amorphous Sn42Zn27Al25Ga6 oxide
functional: r2SCAN+rVV10
remark: a learned potential made the glass
density: 5.55 g/cm³

Li2CoPt6Ga3 (space group I4/mmm)
functional: DFT-r2SCAN
density: 14.60 g/cm³
energy above competing phases: 4 meV/atom
cohesive energy: 4.88 eV/atom
states at Fermi level: 0.18 per eV per atom

MgAlBO4 (space group Pnma)
functional: DFT-r2SCAN
density: 3.46 g/cm³
energy above competing phases: -12 meV/atom
cohesive energy: 6.29 eV/atom
expt.: density = 3.49 g/cm³ (sinhalite)

VSe2 (space group P-3m1)
functional: DFT (LDA)
density: 6.38 g/cm³
energy above competing phases: -43 meV/atom
states at Fermi level: 0.78 per eV per atom

Pd3Zn4 (space group Immm)
functional: DFT-r2SCAN
density: 9.90 g/cm³
energy above competing phases: 15 meV/atom
cohesive energy: 3.12 eV/atom
states at Fermi level: 0.23 per eV per atom

Sb2Te3 (space group Fmm2)
functional: r2SCAN+D3(BJ)
density: 6.207 g/cm³
mean distance to the nearest neighbour: 3.027 Å
lattice constant a: 4.269 Å
lattice constant b: 21.46 Å
lattice constant c: 7.315 Å
mean distance from the Sb site to its 6 nearest neighbours: 3.090 Å
expt.: Sb2Te3 (R-3m): density = 6.57 g/cm³

As3NaNi4 (space group P4/mmm)
functional: DFT-r2SCAN
density: 6.74 g/cm³
energy above competing phases: 40 meV/atom
cohesive energy: 3.86 eV/atom
states at Fermi level: 0.59 per eV per atom

HgZn4Te4S (space group I-4)
functional: DFT-PBEsol
density: 6.183 g/cm³
mean distance to the nearest neighbour: 2.507 Å
lattice constant a: 9.477 Å
lattice constant c: 6.007 Å
mean distance from S to its 4 nearest neighbours: 2.354 Å
mean distance from Te to its 4 nearest neighbours: 2.670 Å

B4Co11Pr3 (space group P6/mmm)
functional: DFT-r2SCAN
density: 8.32 g/cm³

Hg3PbS4 (space group P-43m)
functional: DFT-r2SCAN
density: 6.894 g/cm³
mean distance to the nearest neighbour: 2.612 Å
lattice constant a: 6.089 Å
mean distance from Hg to its 4 nearest neighbours: 2.584 Å
mean distance from Pb to its 4 nearest neighbours: 2.810 Å

a-As0.21Sb0.16Te0.13Se0.5
functional: r2SCAN+rVV10
density: 4.989 g/cm³
mean bond length: 2.561 Å
formation energy: -0.064 eV/atom

LiO8Sb3 (space group P2_1/c)
functional: DFT-r2SCAN
density: 6.22 g/cm³
energy above competing phases: 22 meV/atom
cohesive energy: 4.30 eV/atom

Ag2InAlO4 (space group P312)
functional: DFT-r2SCAN
density: 6.85 g/cm³
energy above competing phases: 43 meV/atom
cohesive energy: 4.56 eV/atom

A7 elemental phosphorus
functional: r2SCAN+rVV10
density: 3.26 g/cm³
energy above competing phases: 59 meV/atom
cohesive energy: 3.49 eV/atom
states at Fermi level: 0.13 per eV per atom
expt.: P (cubic P4, I-43m): density = 1820 kg/m³ (298 K); P (phase not stated): cohesive energy = 314.6 kJ/mol, or 3.261 eV per atom (enthalpy of atomization at 298 K)

Ag2SnTe2S (space group Cmc21)
functional: r2SCAN+rVV10
density: 5.82 g/cm³
energy above competing phases: 72 meV/atom
cohesive energy: 3.14 eV/atom

Ba21Al40 (space group P31m)
functional: DFT-r2SCAN
density: 3.91 g/cm³

GeLaTa (space group P4/nmm)
functional: DFT-r2SCAN
density: 9.253 g/cm³
mean distance to the nearest neighbour: 2.865 Å
lattice constant a: 4.079 Å
lattice constant c: 8.467 Å
mean distance from the Ta site to its 8 nearest neighbours: 2.818 Å

GeSc2 (space group Pmma)
functional: DFT-r2SCAN
density: 4.33 g/cm³
energy above competing phases: 29 meV/atom
cohesive energy: 4.77 eV/atom
states at Fermi level: 0.61 per eV per atom

amorphous Ta56Ti44 oxide
functional: r2SCAN+rVV10
remark: a learned potential made the glass
density: 6.269 g/cm³
Young's modulus: 97.187 GPa
mean coordination of the cations: 5.590
mean bond length: 1.943 Å
formation energy: -3.127 eV/atom

In5AlN4Sb2 (space group P3m1)
functional: DFT-r2SCAN
density: 6.486 g/cm³
mean distance to the nearest neighbour: 2.301 Å
lattice constant a: 3.372 Å
lattice constant c: 23.41 Å
mean distance from the N site to its 4 nearest neighbours: 2.095 Å

AgBaS5 (space group C2/c)
functional: r2SCAN+rVV10
density: 3.98 g/cm³

Cr4HfIn3 (space group P4/mmm)
functional: DFT-PBEsol
density: 9.064 g/cm³
mean distance to the nearest neighbour: 2.782 Å
lattice constant a: 3.224 Å
lattice constant c: 12.88 Å
mean distance from the In site to its first shell of neighbours: 2.941 Å

Pd2PtAs (space group Pnma)
functional: DFT-r2SCAN
density: 12.70 g/cm³
energy above competing phases: 65 meV/atom
cohesive energy: 4.45 eV/atom
states at Fermi level: 0.47 per eV per atom

a-SiZrOxNy (Si:Zr = 75:25, O:N = 60:40)
functional: r2SCAN+rVV10
remark: a learned potential made the glass
density: 3.41 g/cm³

Po3Sr (space group I4/mmm)
functional: DFT-r2SCAN
density: 7.44 g/cm³
energy above competing phases: 207 meV/atom
states at Fermi level: 0.72 per eV per atom

Hf12Mo4N24Sc7Ti (space group C2)
functional: DFT-r2SCAN
density: 9.98 g/cm³
energy above competing phases: 17 meV/atom
cohesive energy: 6.95 eV/atom
states at Fermi level: 0.07 per eV per atom

a-Ge0.14As0.16Se0.7
functional: r2SCAN+rVV10
remark: a learned potential made the glass
density: 4.285 g/cm³
Young's modulus: 13.582 GPa
mean coordination: 2.437
mean bond length: 2.396 Å
formation energy: -0.090 eV/atom

FeN4 (space group P-1)
functional: DFT-r2SCAN
density: 4.99 g/cm³
energy above competing phases: 590 meV/atom
states at Fermi level: 0.09 per eV per atom

S2Ta3 (space group I4/mmm)
functional: r2SCAN+D3(BJ)
density: 11.88 g/cm³
mean distance to the nearest neighbour: 2.569 Å
lattice constant a: 3.305 Å
lattice constant c: 15.53 Å
mean distance from the Ta site to its first shell of neighbours: 2.894 Å

BiNaSe2 (space group R-3m)
functional: r2SCAN+rVV10
density: 6.13 g/cm³
energy above competing phases: -77 meV/atom
cohesive energy: 3.13 eV/atom
expt.: BiNaSe2 (NaCl type, disordered cations, Fm-3m): density = 6.4 g/cm³ (powder, pycnometer)

Al2Ga2Sr (space group I4/mmm)
functional: DFT-r2SCAN
density: 4.46 g/cm³
energy above competing phases: -34 meV/atom
cohesive energy: 3.37 eV/atom
states at Fermi level: 0.27 per eV per atom

BiLiS2 (space group Pnnm)
functional: r2SCAN+rVV10
density: 5.38 g/cm³
cohesive energy: 3.38 eV/atom